formula	space group	functional	result
CdZn₂S₃	Cmc2₁	SevenNet-0 (machine-learned potential)	unit cell volume 529.1 Å³; number of formula units Z 4
ZnPdNbTi	P4mm	PET-OMAD-S (machine-learned potential)	unit cell volume (4 atoms) 61.65 Å³
Cu₄La₄S₇O	R3m	GGA-PBEsol	unit cell volume (hexagonal axes) 1248 Å³; number of formula units Z 3
RuFe₂Cr₁₂	I4/m	PET-OMat-S (machine-learned potential)	unit cell volume (30 atoms) 349.4 Å³
InCa₂	I4/mmm	optB88-vdW	unit cell volume (Z = 2) 197.9 Å³
AgLi₂PS₄	I4̄2m	GGA-PBEsol	unit cell volume 309.6 Å³; number of formula units Z 2
Pd	-	vdW-DF2	unit cell volume (4 atoms) 68.99 Å³
B₃P₂Sb	Imm2	r²SCAN	unit cell volume (Z = 2) 162.2 Å³
Zr₂GeSiTe₂	P4̄m2	r2SCAN+rVV10	unit cell volume 135.5 Å³; number of formula units Z 1
Ca2AuAs	Fm-3m	GGA-PBE	unit cell volume (Z = 4) 386.3 Å³
Sn₃C₂Ge	I4̄m2	revPBE	unit cell volume 252.5 Å³; number of formula units Z 2; volume per atom 21.04 Å³
SnO₂	C2/c	PBE+D3(BJ)	unit cell volume 743.1 Å³; number of formula units Z 16
Cs2AgNbSe4	Fddd	HSEsol	unit cell volume (64 atoms) 2187 Å³
Cr₂MgKF₉	P3m1	r2SCAN+U	unit cell volume (13 atoms) 175.1 Å³
HfSnO4	P4/mmm	GGA-PBEsol	unit cell volume 64.98 Å³; number of atoms in the cell 6
ordered Cs₀.₅Rb₀.₅Al₀.₅Ga₀.₅S₂	C2	vdW-DF2	unit cell volume 505.8 Å³; number of atoms in the cell 16
CoAg₂Ge₂Te₅	Pc	r2SCAN+rVV10	unit cell volume (Z = 8) 1962 Å³
Al₂Re	I4/mmm	r²SCAN	unit cell volume 86.22 Å³; number of atoms in the cell 6
ScTe	Fm3̄m	r2SCAN+rVV10	unit cell volume (Z = 4) 201.2 Å³; volume per atom 25.15 Å³
Np2AmO6	P-3m1	r²SCAN	unit cell volume 118.5 Å³; number of formula units Z 1
fluorite-type NiSi₂	-	r2SCAN+rVV10	unit cell volume 155.2 Å³; number of atoms in the cell 12
NiLuC₂	Amm2	LAK	unit cell volume 94.08 Å³; number of formula units Z 2
Sc₆TeSe₁₂	R3̄	GGA-PBEsol	unit cell volume (hexagonal axes, 57 atoms) 1350 Å³; volume per atom 23.68 Å³
K₄FrCl₅	Immm	r2SCAN+rVV10	unit cell volume (20 atoms) 666.6 Å³; volume per atom 33.33 Å³